DFT results

## hafnium oxide (HfO2) (No. 29), nearest-neighbor Sr(Hf)–Ti(Hf) pair
hybrid DFT (HSE06) results
metastable transition level ε(1−/2−) measured from the VBM: 1.10 eV
metastable transition level ε(1−/2−) measured down from the CBM: 4.99 eV